Crystal, Symmetry, Method, Result
LaTaO4, Cmc21, r2SCAN, average Bader volume per La atom 18.4 Å³; average Bader volume per Ta atom 9.0 Å³; average Bader volume per O atom 13.7 Å³
FrCuPaS3, Cmcm, r²SCAN+rVV10, average Bader volume per Fr atom 40.4 Å³; average Bader volume per Cu atom 13.7 Å³; average Bader volume per Pa atom 19.9 Å³; average Bader volume per S atom 29.8 Å³